Simulation summary

Formula & Space group & System & Method & Remark & Result \\
\hline
Pb$_2$ZrTiO$_6$ (lead zirconate titanate 50/50) & #160 & interstitial Cr atom (Cr$_\text{i}$), defect formation energy minimized over growth conditions & r2SCAN with HSE06 band edges & further charges may be stable & formation energy with Fermi level in mid gap 2.07 eV \\
AgCuNiSnO4 & P2/m & - & r2SCAN & - & density 6.78 g/cm³; energy above competing phases 62 meV/atom; cohesive energy 4.38 eV/atom \\